| Crystal | Space group | Method | Remark | Magnetic moment per formula unit [μB] |
|---|---|---|---|---|
| Li₂Se (lithium selenide) | P6₃/mmc | r2SCAN+D4 | - | 0.00 |
| CoPt₂NiAl₄ | I4mm | r²SCAN | another spin order may be lower | 0.95 |
| LuBi₇Sb₈O₃₂ | C2 | r²SCAN | - | 0.00 |
| Zr₂VTe₆ | C2/m | v2-sregTM | other calculations of this phase find no net moment | 1.61 |
| Cu₂CdSnSe₃S | Cm | r²SCAN | - | 0.00 |
| NbVSb₄ | Cm | r²SCAN | the magnetic order is undecided | 0.00 |
| CsSc21Te32 | C2/m | r2SCAN+rVV10 | - | 0.00 |
| Ba2Ga2O5 | Pbca | r²SCAN | - | 0.00 |
| Mg2Fe3Ga | R-3m | MS-PBEl | another spin order may be lower | 6.87 |
| V₅Al₈ | Fmm2 | r²SCAN | - | 0.00 |
| UAuSb₂ | P4/nmm | rVV10 | - | 0.00 |
| FeSnTe₂ | P-1 | PBE | - | 0.00 |
| TiMnTe4 | P-3m1 | MS-B86bl | - | 3.08 |
| In2GaN3 | Cc | r²SCAN | - | 0.00 |
| GdGaI | P-3m1 | r2SCAN+rVV10 | - | 0.00 |
| Nb2Ni3Ga | P63/mmc | r²SCAN | - | 2.61 |
| Re₆Co₂PbO₁₈ | R-3m | PBE+U | another spin order may be lower | 2.2 |
| Li3MnB3O7 | P-1 | r²SCAN | - | 0.00 |
| Rb₂K₂AuBi | P-6m2 | r2SCAN+rVV10 | - | 0.00 |
| Mn₆SSe₂Te₃ | Pm | r²SCAN | not the ground state | 30.0 |
| Th₂AgSi₃ | Imm2 | r²SCAN | - | 0.00 |
| CoNi₁₂Ge₃ | P4/mmm | r²SCAN | - | 5.51 |
| Cu₂MnTe₃ | Fdd2 | r²SCAN | - | 3.7 |
| Si2ON2 | Cmc21 | r2SCAN+rVV10 | - | 0.00 |